DFT results

According to r2SCAN+rVV10, Ru(10-10)/ML WSe2 has a unrelaxed work of separation of 1.32 J/m², a spacing of 2.32 Å, a work function of the contact of 4.83 eV and a change of vacuum level on adding the sheet of -0.518 eV.

At the r2SCAN+rVV10 level, monolayer GeSe on Ti(0001) (remark: the sheet didn't stay whole) shows a unrelaxed work of separation of 4.854 J/m², a spacing of 2.048 Å, a work function of the contact of 4.591 eV and a change of vacuum level on adding the sheet of 0.155 eV.